First-principles data

When orthorhombic Na<sub>2</sub>SiP<sub>2</sub> (Ibam) is calculated with r2SCAN, the cell volume V is 434.8 Å³, the number of formula units Z is 4 and the volume per atom is 21.74 Å³.